DFT results

Formula  Space group  System  Functional  Result
Ti2Mo13  P-1  -  r²SCAN  number of electrons in occupied 3d states per Ti atom 2.8; centre of gravity of the occupied Ti 3d states with respect to the Fermi energy -1.81 eV; number of electrons in occupied 4d states per Mo atom 5.2; centre of gravity of the occupied Mo 4d states with respect to the Fermi energy -2.63 eV
monoclinic Cs1 Mn1 Pa1 Se4  P2_1/m  -  r2SCAN+rVV10  TCW 1.9 K
tetragonal ordered Cd0.25Hg0.5Zn0.25Te  P-4m2  +2% (110) biaxial strain  B1WC  calculated minimum vertical band gap 0.529 eV
orthorhombic Ni1 Ru6 V5  Immm  -  r2SCAN+SOC  orbital magnetic moment of nickel with spins along the b axis 0.052 μ_B; m_orb(Ni) for M ∥ c 0.043 μ_B